Simulation summary

With r2SCAN+rVV10, we obtain for CuMg3AlTe5 in P3m1, trigonal (non-spin-polarized) an E_f of -0.72 eV per atom. Calculations on Ba2DyNbO6 in Fm-3m with r²SCAN (remark: has imaginary modes) yield an ε∞ of 4.45, a n of 2.11, a birefringence of 0.000, a below-gap reflectance of 0.127, an electronic polarizability of 19.3 Å³ per formula unit and a highest polar longitudinal optical phonon frequency of 702 cm⁻¹. With r²SCAN, we obtain for AcRuAsH in P4/nmm a bare conduction-electron plasma energy Ep of 3.16 eV, a minimum unscreened plasma energy over polarizations of 3.09 eV, an energy of the lowest-lying plasmon of 12.46 eV, a solar absorptance of an opaque sample of 58 %, a fraction of daylight transmitted by a 10-nm-thick film of 27 % and a width of the energy range where the principal components of Re ε differ in sign of 0.00 eV. With r²SCAN, we obtain for Ba2Eu3Si7 in P-62m, hexagonal (remark: metallic, and in good metals electrons carry most of the heat) a ratio of bulk to shear moduli (K/G) of 1.58, a longitudinal wave velocity of 4.43 km s⁻¹, a S-wave velocity VS of 2.59 km s⁻¹, an average acoustic velocity of 2.87 km s⁻¹, a Debye temperature θD of 291 K and a minimum phonon thermal conductivity of 0.62 W/mK. With r²SCAN, we obtain for NbNiPd2 in Pmmn, orthorhombic a bare conduction-electron plasma energy Ep of 3.75 eV, a minimum unscreened plasma energy over polarizations of 3.18 eV, an energy of the lowest-lying plasmon of 9.51 eV, a solar absorptance of an opaque sample of 41 %, a fraction of daylight transmitted by a 10-nm-thick film of 12 % and a width of the energy range where the principal components of Re ε differ in sign of 0.00 eV. Calculations on Ge9C in R3m, rhombohedral with GFN1-xTB (tight binding) yield an atomic volume of 22.0 Å3/atom. With r²SCAN, we obtain for the (10-10) surface of TbRhIn in P-62m, hexagonal (Tb-terminated, with Rh beneath) a work function Φ of 3.28 eV. With r²SCAN, we obtain for amorphous Al66Ta25Ti9 oxide (remark: a learned potential made the glass) an ε(0) of 12.424. With rMS-RPBEl, we obtain for Zr4CrMn3 in P4/mmm, tetragonal a density of states N(E) averaged over approximately EF ± 0.2 eV of 1.006 states/eV per atom, a degree of spin polarisation around EF of -67.94 % and a maximum site-projected spin moment of 2.323 μ_B. Calculations on Zn2SnO4 (101) (Imma) [spinel (111)] covered by InGaN2 (100) (Pmc21) [wurtzite (11-20)] with r2SCAN+rVV10 with HSE06 band edges yield a valence band offset Ev(InGaN2) − Ev(Zn2SnO4) of 1.76 eV and a conduction band offset Ec(InGaN2) − Ec(Zn2SnO4) of 0.54 eV. Calculations on the (100) surface of Zr6Ru7Al16 in Fm-3m, cubic (terminated by 4 Al, with 4 Al and Zr beneath and, on the other side, Zr4Ru3-terminated, with 4 Al beneath) with r²SCAN yield a mean E_surf of 2.10 J/m2 and an average isotropic surface stress (positive = tensile) of 1.8 N/m. Calculations on LaRh2Cu3 in P6/mmm with r²SCAN yield a N(EF) of 0.82 per eV per atom. Calculations on Zr2Ti4In3 in C2/m, monoclinic with r²SCAN yield an atomic volume of 20.1 Å3/atom. Calculations on Mn2NiGa in P4/nmm, tetragonal with r²SCAN yield a maximum local moment m_max of 3.63 μ_B, a saturation magnetization of 0.00 T and an absolute value of the spin polarization at EF of 0.00 %. With r²SCAN, we obtain for Nb3BAs in Cmcm, orthorhombic a N(EF) of 0.47 per eV per atom. With r2SCAN+U+rVV10, we obtain for CuFe2Cl6 in Cc, monoclinic an average spin moment per Cu atom including induced moments of 1 μ_B.